HSE06+BSE run on NaKInGaF6 (F-43m), +4.5% shear strain between [001] and [110] finished: binding energy of the lowest direct exciton = 1.002 eV, energy of the lowest bright exciton = 4.214 eV, refractive index at 589 nm with excitons = 1.835
r2SCAN run on Pt5Sb2 (C2/c) finished: energy of formation = -0.29 eV per atom
r2SCAN run on SrCa2Zn3 (P4/mmm, tetragonal) finished: plasma frequency = 5.20 eV, rms Fermi velocity = 6.32 ×10⁵ m/s, resistivity times mean free path = 13.0 ×10⁻¹⁶ Ω m², lowest plasma frequency = 4.67 eV, highest plasma frequency = 5.45 eV, resistivity times mean free path along best axis = 11.7 ×10⁻¹⁶ Ω m²
r2SCAN+rVV10 run on stannite-type Cu2CdSnTe4(001) covered by cubic TiIr3(100) finished: shortest distance across = 2.56 Å, interface dipole = 0.27 eV
HSE06 run on ordered GeTe0.25Se0.75 (Pmn21, orthorhombic), (010) surface, terminated by Ge over GeTeSe, from the bulk band edges finished: surface electron affinity = 3.67 eV
r2SCAN run on Mg4La2AuAg (Amm2, orthorhombic), biaxial ε∥ = +2.4%, (010) plane finished: lattice constant a = 8.345 Å, lattice constant b = 13.47 Å, lattice constant c = 10.83 Å, density = 5.568 g/cm³, mean distance to the nearest neighbour = 2.914 Å, shortest distance from Ag to its first shell of neighbours = 2.845 Å
r2SCAN shifted to the HSE06 gap run on Ba2WO5 (Pnma) finished: refractive index at long wavelengths = 2.07, electronic permittivity = 4.30, refractive index at 589 nm = 2.12, birefringence at long wavelengths = 0.033, birefringence at 589 nm = 0.037, Abbe number = 29
r2SCAN run on Ba2Cu3VS6 (C2/c, monoclinic) finished: volume = 22.0 Å³ per atom
HSE06 + spin-orbit coupling run on In5S5Br (Pmn21, orthorhombic) finished: undoped Seebeck coefficient (900 K) = -196 μV/K
PBEsol run on Ti3Mn3O (P31m), 1 + 1 superlattice finished: density = 5.927 g/cm³, mean distance to the nearest neighbour = 2.012 Å, lattice constant a = 4.880 Å, lattice constant c = 4.407 Å, mean distance from Ti to its nearest neighbour = 2.003 Å, mean distance from Mn to its nearest neighbour = 2.023 Å
r2SCAN+rVV10 run on RbAuS3 (C2/c) finished: volume = 26.8 Å³ per atom
PBEsol run on Ca5As8 (C2/m, monoclinic) (remark: doubtful) finished: static permittivity = 21.1